Calculated properties

compound & space group & system & functional & surface formation energy [J/m²] \\
\hline
SrCa3O4(021) & Cmmm, #65 & - & r²SCAN & 0.70 \\
KAsF6 & C2/m & (001) surface, 12.6 Å film & MACE-MPA-0+D3(BJ) (machine-learned potential) & 0.18 \\